DFT results

r2SCAN predicts that Mg2SnO4 (P4122) has a unit-cell volume of 322.8 Å³ and a number of formula units Z of 4.